{"formula": "trigonal Cs2PtC2(11-20) on hexagonal ZnO(10-10), lattice match 2", "xc": "r2SCAN+rVV10", "work of separation [J m⁻²]": 0.847, "smallest cross-interface atomic separation [Å]": 2.71, "interface dipole (ID) [eV]": -2.12}
{"formula": "MgZr3O", "sg": "Pm-3m, #221", "xc": "DFT-r2SCAN", "lowest zone-center optical phonon frequency (negative if imaginary) [cm⁻¹]": -88.81}